Computed values

| crystal | space group | system | observed | functional | result |
|---|---|---|---|---|---|
| RbCoTc2O8 | P-3 | - | - | r²SCAN+U | energy above the convex hull 64 meV atom⁻¹; total density of states (TDOS) at E$_{F}$ 0.41 per eV per atom; γ$_{band}$ 11.5 mJ/(mol K²); ρ 3.96 g/cm3 |
| Ca$_{2}$NiTeO$_{6}$ | #14 | - | - | r²SCAN+U | phonon contribution to the entropy (T = 50 K) 8 J/(mol K); phonon contribution to the entropy (T = 100 K) 40 J/(mol K); phonon contribution to the entropy (T = 200 K) 119 J/(mol K); phonon contribution to the entropy (T = 298 K) 188 J/(mol K); phonon contribution to the entropy (T = 600 K) 339 J/(mol K); phonon contribution to the entropy (T = 1000 K) 460 J/(mol K) |
| MoPd$_{5}$Ag$_{2}$ | #139 | - | - | DFT (r2SCAN) | energy above the convex hull 31 meV atom⁻¹; crystal binding energy relative to isolated atoms 4.04 eV per atom; total density of states (TDOS) at E$_{F}$ 0.60 per eV per atom; γ$_{band}$ 11.28 mJ/(mol K²); ρ 11.32 g/cm3 |
| W5Mo3 | Pm | - | - | PBEsol+DMFT | γ$_{el}$ 7.192 mJ/(mol K²) |
| Co2IrPd | P4/mmm | - | - | DFT (r2SCAN) | energy above the convex hull 64 meV atom⁻¹; crystal binding energy relative to isolated atoms 5.11 eV per atom; total density of states (TDOS) at E$_{F}$ 0.74 per eV per atom; γ$_{band}$ 6.96 mJ/(mol K²); ρ 13.15 g/cm3; formation energy per atom including spin-orbit coupling 0.054 eV per atom |
| Ba$_{2}$Zr$_{7}$O$_{16}$ | #148 | - | - | DFT (r2SCAN) | isochoric molar heat capacity at 50 K 62 J/(mol K); isochoric molar heat capacity at 100 K 192 J/(mol K); isochoric molar heat capacity at 200 K 390 J/(mol K); isochoric molar heat capacity at 298 K 488 J/(mol K); isochoric molar heat capacity at 600 K 582 J/(mol K); isochoric molar heat capacity at 1000 K 608 J/(mol K) |
| Th$_{2}$N$_{2}$S | #164 | - | - | DFT (r2SCAN) | isochoric molar heat capacity at 50 K 24.5 J/(mol K); isochoric molar heat capacity at 100 K 56.0 J/(mol K); isochoric molar heat capacity at 200 K 90.5 J/(mol K); isochoric molar heat capacity at 298 K 105.5 J/(mol K); isochoric molar heat capacity at 600 K 119.0 J/(mol K); isochoric molar heat capacity at 1000 K 122.5 J/(mol K) |
| MgHfZr$_{6}$ | #123 | - | - | DFT (r2SCAN) | energy above the convex hull 67 meV atom⁻¹; crystal binding energy relative to isolated atoms 5.23 eV per atom; total density of states (TDOS) at E$_{F}$ 1.24 per eV per atom; γ$_{band}$ 23.44 mJ/(mol K²); ρ 6.80 g/cm3; formation energy per atom including spin-orbit coupling 0.048 eV per atom |
| Pd$_{5}$Al$_{3}$ with 10/20 of the Pd sublattice occupied by Au | - | - | - | DFT (r2SCAN) | volume change vs. the unreacted elements -5.04 %; Δ$_{f}$H -0.607 eV/atom; decomposition energy (compound minus competing phases) 0.042 eV/atom |
| Hf$_{3}$Cu$_{2}$Zn$_{7}$ | #166 | - | - | DFT (r2SCAN) | energy above the convex hull 28 meV atom⁻¹; crystal binding energy relative to isolated atoms 3.32 eV per atom; total density of states (TDOS) at E$_{F}$ 0.47 per eV per atom; γ$_{band}$ 13.3 mJ/(mol K²); ρ 10.2 g/cm3; formation energy per atom including spin-orbit coupling -0.225 eV per atom |
| Sc$_{3}$PdGa$_{2}$ | #123 | - | - | DFT (r2SCAN) | energy above the convex hull 16 meV atom⁻¹; crystal binding energy relative to isolated atoms 4.39 eV per atom; total density of states (TDOS) at E$_{F}$ 0.37 per eV per atom; γ$_{band}$ 5.28 mJ/(mol K²); ρ 5.72 g/cm3 |
| Tl5V3Cl12 | P-62m | - | - | r²SCAN+U+rVV10 | energy above the convex hull 15 meV atom⁻¹; total density of states (TDOS) at E$_{F}$ 0.24 per eV per atom; γ$_{band}$ 11.4 mJ/(mol K²); ρ 5.01 g/cm3; formation energy per atom including spin-orbit coupling -1.330 eV per atom |
| CrIr | #123 | - | - | PBEsol+DMFT | γ$_{el}$ 6.222 mJ/(mol K²) |
| Ag$_{2}$Au$_{9}$Zn | #123 | - | - | DFT (r2SCAN) | energy above the convex hull 8 meV atom⁻¹; crystal binding energy relative to isolated atoms 3.25 eV per atom; total density of states (TDOS) at E$_{F}$ 0.29 per eV per atom; γ$_{band}$ 8.3 mJ/(mol K²); ρ 16.56 g/cm3; formation energy per atom including spin-orbit coupling -0.084 eV per atom |
| α-CdCrO$_{4}$ | - | - | - | DFT (r2SCAN) | isochoric molar heat capacity at 50 K 26.4 J/(mol K); isochoric molar heat capacity at 100 K 56.4 J/(mol K); isochoric molar heat capacity at 200 K 91.8 J/(mol K); isochoric molar heat capacity at 298 K 110.4 J/(mol K); isochoric molar heat capacity at 600 K 135.0 J/(mol K); isochoric molar heat capacity at 1000 K 144.0 J/(mol K) |
| V4ZnGeC2 | P-6m2 | - | - | DFT (r2SCAN) | energy above the convex hull 37 meV atom⁻¹; crystal binding energy relative to isolated atoms 5.38 eV per atom; total density of states (TDOS) at E$_{F}$ 0.56 per eV per atom; γ$_{band}$ 10.48 mJ/(mol K²); ρ 6.43 g/cm3 |
| PtRu$_{2}$O$_{6}$ | #164 | - | - | DFT (r2SCAN) | phonon contribution to the entropy (T = 50 K) 6.3 J/(mol K); phonon contribution to the entropy (T = 100 K) 27.9 J/(mol K); phonon contribution to the entropy (T = 200 K) 84.6 J/(mol K); phonon contribution to the entropy (T = 298 K) 140.4 J/(mol K); phonon contribution to the entropy (T = 600 K) 270.0 J/(mol K); phonon contribution to the entropy (T = 1000 K) 378.0 J/(mol K) |
| YZr2Zn6 | P6/mmm | - | - | DFT (r2SCAN) | energy above the convex hull 39 meV atom⁻¹; crystal binding energy relative to isolated atoms 3.07 eV per atom; total density of states (TDOS) at E$_{F}$ 0.47 per eV per atom; γ$_{band}$ 10.08 mJ/(mol K²); ρ 6.86 g/cm3 |
| Cr$_{4}$CP$_{3}$ | #5 | - | - | PBEsol+DMFT | γ$_{el}$ 18.096 mJ/(mol K²) |
| TiNbRu$_{2}$ | #123 | - | - | DFT (r2SCAN) | energy above the convex hull 29 meV atom⁻¹; crystal binding energy relative to isolated atoms 6.47 eV per atom; total density of states (TDOS) at E$_{F}$ 0.71 per eV per atom; γ$_{band}$ 6.72 mJ/(mol K²); ρ 9.46 g/cm3 |
| W$_{3}$Mo | #10 | - | - | DFT (r2SCAN) | energy above the convex hull 5 meV atom⁻¹; crystal binding energy relative to isolated atoms 7.38 eV per atom; total density of states (TDOS) at E$_{F}$ 0.42 per eV per atom; γ$_{band}$ 3.96 mJ/(mol K²); ρ 16.96 g/cm3; formation energy per atom including spin-orbit coupling 0.007 eV per atom |
| Li2FeSiO4 | Pmn21 | - | - | r²SCAN+U | phonon contribution to the entropy (T = 50 K) 4.8 J/(mol K); phonon contribution to the entropy (T = 100 K) 23.2 J/(mol K); phonon contribution to the entropy (T = 200 K) 71.2 J/(mol K); phonon contribution to the entropy (T = 298 K) 118.4 J/(mol K); phonon contribution to the entropy (T = 600 K) 229.6 J/(mol K); phonon contribution to the entropy (T = 1000 K) 324.8 J/(mol K) |
| SrCaZn$_{2}$ | #123 | - | - | DFT (r2SCAN) | energy above the convex hull 62 meV atom⁻¹; crystal binding energy relative to isolated atoms 1.88 eV per atom; total density of states (TDOS) at E$_{F}$ 0.60 per eV per atom; γ$_{band}$ 5.60 mJ/(mol K²); ρ 3.99 g/cm3 |
| CaRhZn4 | Pmma | - | - | DFT (r2SCAN) | energy above the convex hull 72 meV atom⁻¹; crystal binding energy relative to isolated atoms 2.56 eV per atom; total density of states (TDOS) at E$_{F}$ 0.35 per eV per atom; γ$_{band}$ 4.98 mJ/(mol K²); ρ 6.31 g/cm3 |
| CsHoCdTe$_{3}$ | #63 | - | - | r²SCAN+rVV10 | phonon contribution to the entropy (T = 50 K) 64.8 J/(mol K); phonon contribution to the entropy (T = 100 K) 142.2 J/(mol K); phonon contribution to the entropy (T = 200 K) 237.6 J/(mol K); phonon contribution to the entropy (T = 298 K) 295.8 J/(mol K); phonon contribution to the entropy (T = 600 K) 399.0 J/(mol K); phonon contribution to the entropy (T = 1000 K) 475.2 J/(mol K) |
| Ag$_{2}$NiMnO$_{4}$ | #10 | - | - | r²SCAN+U | isochoric molar heat capacity at 50 K 29.6 J/(mol K); isochoric molar heat capacity at 100 K 67.2 J/(mol K); isochoric molar heat capacity at 200 K 124.8 J/(mol K); isochoric molar heat capacity at 298 K 156.0 J/(mol K); isochoric molar heat capacity at 600 K 186.4 J/(mol K); isochoric molar heat capacity at 1000 K 194.4 J/(mol K) |
| Ni$_{5}$AlTe$_{2}$ | #139 | - | - | r²SCAN+rVV10 | energy above the convex hull 0.0 meV atom⁻¹; crystal binding energy relative to isolated atoms 4.51 eV per atom; total density of states (TDOS) at E$_{F}$ 0.36 per eV per atom; γ$_{band}$ 6.80 mJ/(mol K²); ρ 7.44 g/cm3; formation energy per atom including spin-orbit coupling -0.341 eV per atom |
| B20 MnSi | #198 | double counting: fixed, bands: pbesol, kelvin: 300 | band gap 0 eV (a metal, no gap), Sommerfeld coefficient 36.8 mJ/(mol K²) (B20, polycrystal, zero field, 2-18 K fit including magnetic spin-wave term, relaxation calorimetry) | PBEsol+DMFT at 300 K with a fixed double counting, paramagnetic | paramagnetic DMFT band gap 0.0 eV; DMFT mass renormalization 2.30; DMFT electronic specific heat coefficient per formula unit 15.1 mJ/(mol K²); largest long-lived local moment along one axis in paramagnetic DMFT 0.60 Bohr magnetons; maximum DMFT instantaneous local moment √⟨m_z²⟩ 2.03 Bohr magnetons |
| Sc$_{2}$O$_{3}$ | #148 | - | Sc2O3 (Ia-3): heat capacity 94.55 J/(mol K) (300 K), standard entropy 77 J/(mol K) (298 K); Sc2O3 (cubic, Ia-3): linear thermal expansion coefficient 9.4 10⁻⁶/K (298 to 1673 K) | DFT (r2SCAN) | lowest zone-centre optic mode frequency (negative when imaginary) 195.0 cm⁻¹; directionally averaged linear coefficient of thermal expansion (CTE) at 300 K 5.630 ppm/°C; Grüneisen constant γ at 300 K 0.971; C$_{P}$(T = 300 K) 95.35 J/(mol K); S(298.15 K) 80.40 J/(mol K) |
| TiPd2Sn | - | (100) film, about 8 Å thick ({110} on the underlying tetragonal axes), with Pt for the outermost Pd | - | PBEsol+DMFT | γ$_{el}$ 11.396 mJ/(mol K²) |
| BaMg$_{3}$Hg$_{2}$ | #12 | - | - | a learned potential, harmonic, on a structure that the potential relaxed and DFT didn't | upper-to-lower edge frequency ratio of the lowest phonon band gap (machine-learning potential, 1 if no gap) 1; zero-point vibrational energy (ZPVE) from a machine-learning interatomic potential 22.4 meV atom⁻¹; MLIP vibrational entropy S$_{vib}$ at 298 K 261.6 J/(mol K) |
| Fe$_{5}$NiRh$_{6}$ | #65 | - | - | DFT (r2SCAN) | energy above the convex hull 0.0 meV atom⁻¹; crystal binding energy relative to isolated atoms 5.25 eV per atom; total density of states (TDOS) at E$_{F}$ 0.54 per eV per atom; γ$_{band}$ 15.2 mJ/(mol K²); ρ 9.95 g/cm3 |